{"compound": "WSi", "space_group": "P4/nmm", "method": "G₀W₀@r2SCAN", "lifetime of electrons at 2 eV by G0W0 [fs]": 14.1, "inelastic mean free path of electrons at 2 eV by G0W0 [nm]": 7.3, "inelastic mean free path of electrons at 5 eV by G0W0 [nm]": 2.2, "lifetime of holes at 2 eV by G0W0 [fs]": 17.7, "inelastic mean free path of holes at 2 eV by G0W0 [nm]": 6.7}
{"compound": "In16O17", "space_group": "Cm", "system": "temperature: 900, bands: hse06, carriers: electrons, doping: 19", "method": "r2SCAN's bands fitted to HSE06's (with spin-orbit coupling)", "band gap of the bands used, in HSE06 with spin-orbit coupling [eV]": 1.85}
{"compound": "Hf2ZrNi4Bi2Sb2", "space_group": "I-42m", "method": "r²SCAN", "remark": "without LO-TO splitting", "highest zone-center phonon [cm⁻¹]": 232}
{"compound": "CuCrTe4", "space_group": "P2/m", "method": "r2SCAN+rVV10", "states at the Fermi level [per eV per atom]": 0.26}